Task: estimate the r²SCAN+rVV10 shifted to the HSE06 gap result for Li(NH3)B3H8 (space group Cc).
Answer: refractive index n for 589 nm light polarised at 5° to the c axis 1.57, nb(589 nm) 1.58 and principal refractive index at 589 nm (axis close to the bc-plane normal) 1.61

Q: What does r²SCAN with spin–orbit coupling give for electrons as charge carriers in BaTiGe₂O₇ (space group C2) (remark: The electrons are so heavy that they may hop rather than move in bands, which the calculation assumes)?
A: The S (300 K, doping 1e+18 cm⁻³) is -776 μV K⁻¹, the S (300 K, doping 1e+19 cm⁻³) is -578 μV K⁻¹, the S (300 K, doping 1e+20 cm⁻³) is -379 μV K⁻¹ and the S (300 K, doping 1e+21 cm⁻³) is -180 μV K⁻¹.

Task: estimate the r2SCAN meta-GGA result for the (11-22) surface of Mo2Ni3Si (space group P63/mmc).
Answer: surface energy σ 2.86 J m⁻²

Task: estimate the r2SCAN meta-GGA result for Gd₃Co₄Ge₁₃ (space group Pm3̄n).
Answer: net magnetic moment μ 0.00 μB per atom

Q: What does r2SCAN meta-GGA give for Ca₄H₆O (space group P4₂/nmc)?
A: The computed minimum direct band gap is 3.56 eV.

Q: What does r²SCAN+U give for MgV₃Si₂O₈ (space group C2/c)?
A: The altermagnetic (AM) stabilisation energy ΔE = min(E_non-AM) − min(EAM) is -1.4 meV per magnetic atom.

Q: What does r2SCAN meta-GGA give for Cs16Ag8Bi7AuCl48 (space group I4/mmm)?
A: The average volume per atom is 31.3 Å³ per atom.

Q: What does MACE-MPA-0 (machine-learned potential) give for PbB2Se4 (space group I422)?
A: The average volume per atom is 23.4 Å³ per atom.

Task: estimate the r²SCAN with spin–orbit coupling result for Sr2MgBi2 (space group Cmc21) (remark: The undoped crystal's own electrons and holes change the coefficient by 10 μV/K or more up to 10¹⁸ per cm³ at 600 K and up to 10¹⁹ at 900 K, and the second set's often at heavier doping and lower temperature too. Those values hang on the gap, and on giving electrons and holes the same relaxation time. r2SCAN usually makes a gap too narrow. HSE06 gives these bands a gap of 0.47 eV).
Answer: σaa/τ at zero doping and T = 300 K 5.5e-05 ×10¹⁸ per Ω m s, σaa/τ at zero doping and T = 600 K 0.032 ×10¹⁸ per Ω m s, σaa/τ at zero doping and T = 900 K 0.35 ×10¹⁸ per Ω m s, b-axis electrical conductivity per relaxation time σ/τ of the undoped material at 300 K 2.1e-05 ×10¹⁸ per Ω m s, b-axis electrical conductivity per relaxation time σ/τ of the undoped material at 600 K 0.012 ×10¹⁸ per Ω m s and b-axis electrical conductivity per relaxation time σ/τ of the undoped material at 900 K 0.12 ×10¹⁸ per Ω m s

Task: estimate the r2SCAN meta-GGA result for Al₂CTe (space group I4̄2d).
Answer: root-mean-square displacement of Al along one axis at 0 K 0.050 angstrom, root-mean-square displacement of C along one axis at 0 K 0.054 angstrom and root-mean-square displacement of Te along one axis at 0 K 0.035 angstrom

Task: estimate the r²SCAN with HSE06 band edges result for a film of crystalline hafnium carbide on zirconia (remark: a learned potential made the glass; doubtful).
Answer: ΦBp 3.393 eV

Task: estimate the r2SCAN meta-GGA result for Ca3NiPd8 (space group R-3m).
Answer: zz component of the Ni electric-field-gradient tensor in its principal axis system -0.21 ×10²¹ V/m², asymmetry parameter of the electric field gradient at Ni 0.00, absolute value of the nuclear quadrupole coupling constant of nickel 0.835 MHz and maximum nickel nuclear quadrupole resonance (NQR) frequency 0.417 MHz

Q: What does r²SCAN+U+rVV10 give for CsFeI4 (space group P21/c)?
A: The electron effective mass me* along the b direction is 8.9 m_e, the me* (9° from [101]) is 31 m_e and the me* (17° from [101̄]) is 42 m_e.

Q: What does r2SCAN meta-GGA give for the Ga(2p) photoemission peak of Ga₃AlO₆ (space group R3̄) (reference: gallium, in space group 64)?
A: The electron binding energy with the valence band edge Ev taken as zero is 1115.23 eV, the chemical shift of the core level is -1.17 eV, the ΔBE (initial-state contribution) is -3.41 eV and the screening correction to the initial-state core-level shift is 2.23 eV.

Q: What does r2SCAN meta-GGA give for the Mg interstitial in RbFe₂P₂ (space group I4/mmm)?
A: The effective volume of one added magnesium atom is 20.1 Å3 and the change in total magnetic moment of the cell on adding one Mg atom is 0.97 μB.

Q: What does r2SCAN meta-GGA give for Sc4RuPt2 (space group R-3m)?
A: The unscreened Drude plasma energy is 4.15 eV, the minimum principal-axis bare plasma energy ħω_p,min is 4.05 eV, the position of the lowest plasmon resonance is 12.26 eV, the localized surface plasmon resonance quality factor −ε1/ε2 at 633 nm is 0.25, the total solar absorptance of an opaque surface is 47 % and the visible light transmission (VLT) through a 10 nm film is 32 %.